{"compound": "Ga3InN4", "space_group": "P3m1, #156", "system": "H_i center, under the most favorable growth conditions for the defect", "method": "r2SCAN with HSE06 band edges", "defect formation energy with EF halfway between the VBM and CBM [eV]": 0.97}
{"compound": "altaite (lead(II) telluride)", "system": "La_Pb center, under the most favorable growth conditions for the defect", "method": "r2SCAN+rVV10 with HSE06 band edges", "remark": "further charges may be stable", "defect formation energy with EF halfway between the VBM and CBM [eV]": -0.06}
{"compound": "Mg2OSe", "space_group": "Pmmn, #59", "system": "V_Mg center, Wyckoff site 2a, (x, y, z) = (0.25, 0.25, 0.17), atomic chemical potentials minimizing the defect formation energy", "method": "r2SCAN with HSE06 band edges", "remark": "further charges may be stable", "defect formation energy with EF halfway between the VBM and CBM [eV]": -0.06}
{"compound": "ZnCu2GeSe2S2", "space_group": "Pmn2_1, #31", "system": "V_Cu center, under the most favorable growth conditions for the defect", "method": "r2SCAN with HSE06 band edges", "defect formation energy with EF halfway between the VBM and CBM [eV]": 0.21}
{"compound": "MgInAlTe4", "space_group": "I-4", "system": "Sc on Mg's site, in the growth that favours it most", "method": "r2SCAN+rVV10 with HSE06 band edges", "defect formation energy with EF halfway between the VBM and CBM [eV]": 1.03}
{"compound": "alpha-silver gallate", "space_group": "R-3m, #166", "system": "V_O center, chemical potential limit: equilibrium with host decomposition phases", "method": "r2SCAN with HSE06 band edges", "remark": "further charges may be stable", "defect formation energy with EF halfway between the VBM and CBM [eV]": 2.84}
{"compound": "wurtzite-stannite HgCu2SiSe4", "system": "F_Se center, 4b site (0.23, 0.16, 0.36), under growth conditions most favorable to the defect", "method": "r2SCAN with HSE06 band edges", "defect formation energy with EF halfway between the VBM and CBM [eV]": 1.08}
{"compound": "CdHgTe2", "space_group": "Pmn2_1, #31", "system": "H_i center, under the most favorable growth conditions for the defect", "method": "r2SCAN+rVV10 with HSE06 band edges", "defect formation energy with EF halfway between the VBM and CBM [eV]": 1.41}
{"compound": "Bi6HfO16P2", "space_group": "C2, #5", "system": "O_i center, under the most favorable growth conditions for the defect", "method": "r2SCAN with HSE06 band edges", "defect formation energy with EF halfway between the VBM and CBM [eV]": 1.82}
{"compound": "CaB2C2", "space_group": "I4/mcm, #140", "system": "Si_B center, under the most favorable growth conditions for the defect", "method": "r2SCAN with HSE06 band edges", "defect formation energy with EF halfway between the VBM and CBM [eV]": 1.26}
{"compound": "SrZn2(AsO4)2", "space_group": "P21/c", "system": "As vacancy, site 4e at 0.45 0.7 0.06, in the growth that favours it most", "method": "r2SCAN with HSE06 band edges", "defect formation energy with EF halfway between the VBM and CBM [eV]": 6.25}
{"compound": "V2O5", "space_group": "C2/m", "system": "O vacancy, site 4i at 0.15 0 0.48, in equilibrium with the phases into which the crystal would decompose", "method": "r2SCAN+rVV10 with HSE06 band edges", "remark": "further charges may be stable", "defect formation energy with EF halfway between the VBM and CBM [eV]": -0.72}
{"compound": "BeHgSe2", "space_group": "Pna2_1, #33", "system": "Al_Be center, under the most favorable growth conditions for the defect", "method": "r2SCAN with HSE06 band edges", "defect formation energy with EF halfway between the VBM and CBM [eV]": -0.04}
{"compound": "CdNaAs", "space_group": "Pnma, #62", "system": "Mg_Na center, under the most favorable growth conditions for the defect", "method": "r2SCAN with HSE06 band edges", "defect formation energy with EF halfway between the VBM and CBM [eV]": 0.37}
{"compound": "Mg2TeSe", "space_group": "Cm, #8", "system": "Se_i center, under the most favorable growth conditions for the defect", "method": "r2SCAN+rVV10 with HSE06 band edges", "defect formation energy with EF halfway between the VBM and CBM [eV]": 2.19}
{"compound": "Cd2SO6H2", "space_group": "C2/c, #15", "system": "F_O center, Wyckoff position 8f (0.18, 0.13, 0.8), at the chemical potential limit most favorable to the defect", "method": "r2SCAN with HSE06 band edges", "defect formation energy with EF halfway between the VBM and CBM [eV]": 0.41}
{"compound": "Al2Cu2SeS3", "space_group": "C2, #5", "system": "N_Se center, under the most favorable growth conditions for the defect", "method": "r2SCAN with HSE06 band edges", "remark": "further charges may be stable", "defect formation energy with EF halfway between the VBM and CBM [eV]": 1.45}
{"compound": "ZrOTe", "space_group": "P4/nmm", "system": "Te vacancy, in the growth that favours it most", "method": "r2SCAN+rVV10 with HSE06 band edges", "remark": "further charges may be stable", "defect formation energy with EF halfway between the VBM and CBM [eV]": 1.24}
{"compound": "GaSb (gallium(III) antimonide)", "system": "Si_Ga center, under the most favorable growth conditions for the defect", "method": "r2SCAN+rVV10 with HSE06 band edges", "remark": "further charges may be stable", "defect formation energy with EF halfway between the VBM and CBM [eV]": 0.83}
{"compound": "SnGa2MgAs4", "space_group": "I-42m, #121", "system": "Mg_Ga center, under the most favorable growth conditions for the defect", "method": "r2SCAN+rVV10 with HSE06 band edges", "defect formation energy with EF halfway between the VBM and CBM [eV]": 0.31}
{"compound": "Zn3O(SO4)2", "space_group": "P21/m", "system": "Mg on Zn's site, site 2e at 0.17 0.25 0.78, in the growth that favours it most", "method": "r2SCAN with HSE06 band edges", "defect formation energy with EF halfway between the VBM and CBM [eV]": 0.08}
{"compound": "Te2SeO7", "space_group": "Pmn2_1, #31", "system": "Sb_Te center, chemical potential limit: equilibrium with host decomposition phases", "method": "r2SCAN+rVV10 with HSE06 band edges", "defect formation energy with EF halfway between the VBM and CBM [eV]": 0.69}
{"compound": "ScCa2SbO6", "space_group": "P2_1/c, #14", "system": "Zr_Sc center, under the most favorable growth conditions for the defect", "method": "r2SCAN with HSE06 band edges", "defect formation energy with EF halfway between the VBM and CBM [eV]": -0.44}
{"compound": "SnAu2BaS4", "space_group": "C222_1, #20", "system": "V_Ba center, under the most favorable growth conditions for the defect", "method": "r2SCAN+rVV10 with HSE06 band edges", "defect formation energy with EF halfway between the VBM and CBM [eV]": 0.92}